Computed values

## UFe4Al8 in I4/mmm
r2SCAN meta-GGA results
mean Bader basin volume (U): 21.3 Å³
mean Bader basin volume (Fe): 19.0 Å³
mean Bader basin volume (Al): 11.8 Å³

## SrAg2S2 in I41/amd
r2SCAN meta-GGA results
volume: 23.9 Å³/atom

## Ti8Bi in I4/mmm
r2SCAN meta-GGA results
field gradient Vzz (Bi): -13.7 ×10²¹ V/m²
field gradient's asymmetry (Bi): 0.00
quadrupole coupling size (Bi): 140 MHz
highest NQR line (Bi): 23.3 MHz

## Sc7S in Cmcm
r2SCAN meta-GGA results
mean Bader charge (S): -1.81 e

## KGa2F6 in Fm-3m
r2SCAN meta-GGA results
density: 3.81 g/cm³
energy above competing phases: 206 meV/atom
cohesive energy: 3.98 eV/atom
states at Fermi level: 0.10 per eV per atom

## HfNiPt2 in P4/mmm
r2SCAN meta-GGA results
shear modulus: 112 GPa
Young's modulus: 289 GPa
Poisson ratio: 0.29
density: 17.3 g/cm³
hydrostatic bulk modulus: 233 GPa
universal anisotropy index: 0.19

## TeSe3 in P3121
r2SCAN+rVV10 results
formation energy: -0.01 eV/atom

## ilmenite-type MnSnO3 in R-3
r2SCAN+U and HSE06 results
strongest infrared line: 442 cm-1
strongest infrared line's intensity: 1023 km/mol
total infrared intensity: 3307 km/mol
highest polar longitudinal frequency: 648 cm-1

## VGa3Sb4 in P-43m
r2SCAN+rVV10 results
bulk modulus: 55 GPa

## La4NAsSb2 in P2/m
DFT (PBEsol) results
lowest optical phonon at the zone centre (negative if imaginary): -134.9 cm⁻¹

## orthorhombic perovskite ScCrO3, (001) face, terminated by O over 2 O and Sc
r2SCAN+U results
filled surface states above valence top: 0.22 eV
empty surface states below conduction bottom: 0.93 eV
tensile surface stress averaged over directions: 4.6 N/m

## NbCoGa2 in P4/mmm, -2% axial strain in the [100] direction
SCAN+rVV10 results
theoretical band gap: 0.00 eV

## CaCd7Be8O16 in I-4
r2SCANh results
theoretical band gap: 2.95 eV

## Zn2WMoO6 in P21/c
r2SCAN+U results
electron mass (at 15° from [10−1]): 0.89 m_e
electron mass (along b): 0.94 m_e
electron mass (at 21° from [101]): 3.0 m_e

## BaLuAgTeS2 in P21/m
r2SCAN+rVV10 results
field gradient Vzz (Lu): 7.54 ×10²¹ V/m²
field gradient's asymmetry (Lu): 0.42
quadrupole coupling size (Lu): 636 MHz
highest NQR line (Lu): 134 MHz
field gradient Vzz (Te): 26.1 ×10²¹ V/m²
field gradient's asymmetry (Te): 0.03

## BaCaTi2O6 in Amm2, -3% biaxial strain parallel to (010)
DFT (PBEsol) results
hole mass (harmonic mean over directions): 1.185 m_e
energy relative to the unstrained cell: 24.68 meV/atom
mean in-plane stress, positive in tension: -11.33 GPa

## Nd4GeO8 in Pnma
r2SCAN meta-GGA results
nearest neighbours (Ge–O): 1.77 Å
nearest neighbours (Nd–O): 2.26 Å

## tetragonal spinel ZnMn2O4, calculated at 300 K
r2SCAN+U results
lattice thermal conductivity: 19 W/(m K)
isotopically pure lattice thermal conductivity: 19 W/(m K)
lattice thermal conductivity in 100 nm grains: 9.5 W/(m K)
lattice thermal diffusivity: 6.4 mm²/s
isochoric heat capacity: 2.92 MJ/(m³ K)
heat capacity weighted anharmonic linewidth percent of frequency: 1.4

## NdRhSn in P-62m
r2SCAN meta-GGA results
formation energy: -0.91 eV/atom

## C5H10CdN4O4S2 in P212121, at 4 GPa
rVV10 results
theoretical smallest direct gap: 3.693 eV

## V3Pd in Cmmm
r2SCAN meta-GGA results
resistivity times mean free path along worst axis: 17.9 ×10⁻¹⁶ Ω m²

## Bi3InSe6 in R-3m, R-3m-ordered, unlike-pair fraction 0%
MACE-MPA-0 (machine-learned potential) results
remark: doubtful: it includes the strain energy of another functional's geometry
formation energy: -0.42 eV/atom

## α-Al2O3 in R-3c, C on the Al site adjacent to Mg on the Al site
PBE0 results
remark: C_Al–Mg_Al(-4) has rearranged away from the named sites; the host may rearrange around C_Al–Mg_Al(-4); C_Al–Mg_Al(-4) may not be converged
transition level above valence band (-2/-4): 6.83 eV

## Ag2PdGaF6 in P-1
r2SCAN meta-GGA results
elastic constant (C45): 4.2 GPa
elastic constant (C46): -10.3 GPa
elastic constant (C56): -2.8 GPa